First-principles data

Calculations on monoclinic Tl$_{2}$RhF$_{5}$ (C2/c) with r²SCAN yield an energy above hull of 2 meV/atom, a cohesive energy of 3.67 eV/atom, a density of 7.39 g/cm³ and a formation energy with spin-orbit coupling of -1.873 eV/atom. Calculations on monoclinic CsTiVBr$_{6}$ (C2) with r2SCAN+U+rVV10 yield an energy above hull of 57 meV/atom and a density of 3.69 g/cm³. Calculations on monoclinic CaFe$_{2}$O$_{2}$(AsO$_{4}$)$_{2}$ (C2/m) with r2SCAN+U yield an energy above hull of 156 meV/atom and a density of 4.18 g/cm³. With r2SCAN+rVV10, we obtain for Ba5Bi3F (I4/mcm) an energy above hull of 0.0 meV/atom, a cohesive energy of 3.90 eV/atom, a density of 6.27 g/cm³ and a formation energy with spin-orbit coupling of -1.702 eV/atom. With r²SCAN, we obtain for rhombohedral Cs$_{2}$SrCu$_{2}$H$_{6}$ (R$\bar{3}$m) an energy above hull of 98 meV/atom, a cohesive energy of 2.50 eV/atom and a density of 3.82 g/cm³. Calculations on tetragonal Rb$_{2}$EuCuCl$_{6}$ (I4/mmm) with r2SCAN+rVV10 yield an energy above hull of 15 meV/atom, a cohesive energy of 3.66 eV/atom and a density of 3.60 g/cm³. Calculations on tetragonal NaLi$_{2}$NpO$_{4}$ (I$\bar{4}$m2) with r2SCAN+U yield an energy above hull of 41 meV/atom and a density of 6.13 g/cm³. Calculations on K2LiPaTe4 (P2/m) with r2SCAN+rVV10 yield an energy above hull of 31 meV/atom, a cohesive energy of 3.70 eV/atom, a density of 5.01 g/cm³ and a formation energy with spin-orbit coupling of -1.169 eV/atom.